First-principles data

LiNaHSiB3O8 (P2_1/c) | DFT-r2SCAN | electron m* (∥ c): 0.54 m_0 | b-axis electron effective mass: 0.64 m_0 | electron effective mass perpendicular to the bc plane: 0.67 m_0